DFT-r2SCAN predicts that MnP-type PdSn has a unit cell volume (8 atoms) of 155.8 Å³. SevenNet-l3i5 (machine-learned potential) gives Mn2IrNi3Ga2 (P-4m2) a unit cell volume of 101.8 Å³, a number of atoms in the cell of 8 and a volume per atom of 12.73 Å³. DFT-r2SCAN predicts that ZrSi2CGe2 (Cm) has a cell volume V (12 atoms) of 215.7 Å³ and a volume per atom of 17.97 Å³. PET-OMat-S (machine-learned potential) gives CuPTe2 (R-3m) a unit cell volume (hexagonal axes) of 263.6 Å³, a number of formula units Z of 3 and a volume per atom of 21.97 Å³. r2SCAN+rVV10 gives Tl3Ba2US6 (C2/m) a cell volume (24 atoms) of 714.2 Å³ and a volume per atom of 29.76 Å³. DFT-r2SCAN gives HfZr2 (P6/mmm) a volume of the unit cell of 67.93 Å³ and a number of formula units Z of 1. PET-OMat-S (machine-learned potential) predicts that Hf2InS3 (P-3m1) has a volume of the unit cell of 133.6 Å³ and a number of formula units Z of 1. r2SCAN+rVV10 gives NaLi2Bi (Fm-3m) a volume of the conventional unit cell (Z = 4) of 332.3 Å³. DFT-PBEsol predicts that Rb2Ca2H4ClF (I4/mmm) has a unit cell volume (20 atoms) of 395.9 Å³. DFT-r2SCAN predicts that Mg4Ta2Pd3Ir3 (P4/mmm) has a cell volume (12 atoms) of 185.9 Å³. DFT-r2SCAN predicts that Y6Al2O (Fm-3m) has a unit cell volume of 876.2 Å³, a number of atoms in the cell of 36 and a volume per atom of 24.34 Å³. DFT-PBEsol predicts that EuAg2Ga2 (I4/mmm) has a conventional cell volume (Z = 2) of 200.9 Å³. r2SCAN+D3(BJ) gives Ga2Al4As3Sb3 (Pm) a conventional cell volume (Z = 1) of 307.7 Å³. PET-OMAD-S (machine-learned potential) gives Zn7S2Se3Te2 (R3m) a volume of the unit cell (hexagonal axes) of 965.6 Å³ and a number of atoms in the cell of 42. DFT-PBEsol predicts that hafnium germanate (R-3m) has a unit-cell volume (hexagonal axes, Z = 3) of 178.0 Å³ and a volume per atom of 9.892 Å³. SevenNet-0 (machine-learned potential) predicts that Hf2MnIr2PtAl2 (P-4m2) has a unit-cell volume of 125.4 Å³ and a number of atoms in the cell of 8.